First-principles data

Calculations on Cr2FeAl (Pmmm, No. 47) (-1.2% biaxial strain in the (001) plane) with DFT (PBEsol) (remark: doubtful) yield a density of electronic states g(E) within roughly 0.2 eV on either side of the Fermi level of 0.933 states/eV per atom, an average Fermi velocity of 2.388 10⁵ m/s, a spin polarization near EF of -41.34 %, a maximum site-projected spin moment of 1.126 μ_B, an E_strain of 4.222 meV per atom and a mean in-plane stress (negative in compression) of -4.701 GPa. With r2SCAN+U and HSE06, we obtain for inverse spinel NiAl2O4 (P4122, No. 91) an elastic constant C11 of 409 GPa, an elastic constant C12 of 115 GPa, an elastic constant C13 of 167 GPa, an elastic constant C33 of 338 GPa, an elastic constant C44 of 145 GPa and an elastic constant C66 of 93.6 GPa. With r2SCAN with HSE06 band edges, we obtain for Mg on Ge's site in Mg2Ge3O8 (C2/m) (site 2a at 0 0 0) (remark: further charges may be stable) a number of unpaired electrons per defect of charge -1 of 1 and a number of unpaired electrons per defect of charge -2 of 0.00. With r2SCAN+rVV10, we obtain for amorphous Hf79Si21 oxynitride with 7% N (remark: a learned potential made the glass; this method failed its lab check; its conductivities tend to be low) a harmonic Allen-Feldman heat conductivity at room temperature of 0.744 W/m·K and a thermal diffusivity D at room temperature of 0.311 mm²/s. With r2SCAN+rVV10, we obtain for BiInS2 (P2, No. 3) a number of electrons in occupied 6s states per Bi atom of 1.9, an occupied Bi 6s band center relative to the Fermi level of -10.68 eV, a number of electrons in occupied 6p states per Bi atom of 2.7, an occupied Bi 6p band center relative to the Fermi level of -2.63 eV, a number of electrons in occupied 5s states per In atom of 0.9 and an occupied In 5s band center relative to the Fermi level of -6.85 eV. Calculations on simple cubic Sn with DFT (r2SCAN) yield an elastic constant C11 of 121 GPa, an elastic constant C12 of 19.5 GPa and an elastic constant C44 of 5.6 GPa. With r2SCAN+rVV10, we obtain for Cs2PbCdBr6 (Fm-3m, No. 225) a density-of-states mass of conduction electrons of 0.70 mₑ, an effective density of states at the conduction band edge at room temperature of 1.5e+19 cm^-3, an energy distance from the lowest conduction band to the next of 2.52 eV, an effective hole mass of 0.59 mₑ, a hole density-of-states effective mass of 1.7 mₑ and a 300 K effective density of valence-band states NV of 5.7e+19 cm^-3. Calculations on SbRh3 (Pm-3m) (+2.4% biaxial strain in the (001) plane) with PET-OMat-S (machine-learned potential) (remark: without LO-TO splitting) yield a highest-frequency Γ mode without LO–TO splitting of 203 cm^-1. With r2SCAN with HSE06 band edges, we obtain for a F-on-Se antisite defect in LaSeF (P63/mmc, No. 194) (in the growth that favours it most) (remark: further charges may be stable) an E_form at the VBM (q = +1) of -1.08 eV and an E_form at the VBM (q = 0) of 1.52 eV. Calculations on PbHfSe3 (Pm-3m, No. 221) with SevenNet-0 (machine-learned potential) yield an average volume per atom of 27.9 Å³ per atom. Calculations on Ba4Pd3 (I-43d, No. 220) with DFT (r2SCAN) yield a CIELAB lightness L* of 68, a CIELAB a* of 10, a CIELAB yellow-blue coordinate b* of -8 and a C*ab of 13. With PET-MAD-S 1.6 (machine-learned potential), we obtain for MgCuTe2 (Amm2, No. 38) an E_f of -0.38 eV/atom. With DFT (r2SCAN), we obtain for NaMnPaS4 (Imma) a net spin moment of 0.00 μB per atom. With r2SCAN+U, we obtain for NiIr3O6 (P2/m, No. 10) a Fermi-level density of states g(EF) in the presence of SOC of 0.38 per eV per atom. Calculations on Al4TiO8 (C2/m) with DFT (r2SCAN) yield an elastic constant C44 of 86.7 GPa, an elastic constant C55 of 93.8 GPa, an elastic constant C66 of 130 GPa, an elastic constant C15 of -28.8 GPa, an elastic constant C25 of -20.2 GPa and an elastic constant C35 of -22.0 GPa. With DFT (PBEsol), we obtain for Pb2CdSe2Te (P3m1, No. 156) a minimum optical phonon frequency ω_min at the Γ point (imaginary modes negative) of 48.49 cm^-1.